Simulation summary

## LaCo3Ga2 (P6/mmm), (0001) surface, ending in La2Ga6 over LaCo9
r2SCAN meta-GGA results
E_vac − EF: 3.97 eV

## Pr3InO (Pm-3m, no. 221), (111) surface plane, a half-occupied layer of O termination above Pr3In
r2SCAN meta-GGA results
E_vac − EF: 3.40 eV

## LaTi2Al20 (Fd-3m, no. 227), (110) surface plane, 1.5 Al (out of 5 Al) termination above a half-occupied layer of TiAl, 2 Al, 3.5 Al (out of 5 Al) and LaTiAl5
r2SCAN meta-GGA results
E_vac − EF: 4.33 eV

## WRuCu2Al6 (Amm2, no. 38), (010) surface plane, d_slab = 4.3 Å
HSE06 hybrid DFT results
E_vac − EF: 4.23 eV

## MgMnAu2 (P4/mmm), (110) surface, 9.1 Å film
mBEEF results
E_vac − EF: 4.35 eV

## Co5Ge3 (Cmmm, no. 65), (221) surface plane, CoGe termination above Co3Ge
r2SCAN meta-GGA results
E_vac − EF: 4.65 eV

## IrCu3 (R-3m, no. 166), (01-18) surface plane
r2SCAN meta-GGA results
E_vac − EF: 5.04 eV

## La2Ni4GaP3 (P-4m2, no. 115), (001) surface plane, Ni termination above GaP
r2SCAN meta-GGA results
E_vac − EF: 4.34 eV